Simulation summary

- hcp cadmium (space group P63/mmc), uniaxially strained by -0.75% along [11-20]: DFT (PBEsol) resistivity ρ at 300 K 8 μΩ cm; vs experiment: unstrained Cd (P63/mmc): resistivity 7.6 μΩ cm (293 K)
- hexagonal Ti-Ir-Ga compound Ti3Ir2Ga3 (space group P-62m): PBEsol+SOC resistivity ρ at 300 K 86 μΩ cm
- tetragonal BaCu2Sb2 (barium copper antimonide) (space group P4/nmm): r2SCAN meta-GGA resistivity ρ at 300 K 18 μΩ cm
- hexagonal BaSrGa2Ge2 (barium strontium gallium germanide) (space group P63/mmc): r2SCAN meta-GGA resistivity ρ at 300 K 130 μΩ cm